At the r2SCAN+U+rVV10 level, Br4CsOW (space group C2) shows a cell volume (14 atoms) of 408.2 Å³ and a volume per atom of 29.16 Å³.